We ran vdW-DF-cx on InGeTe4 in Cmc21 (pressurized to 1.5 GPa) and found that its electronic DOS in a window of about ±0.4 eV centered on the Fermi energy is 0.495 states/eV per atom.

When HfTi2Al2 in P4/mbm is calculated with r2SCAN, the average volume per atom is 18 Å^3/atom.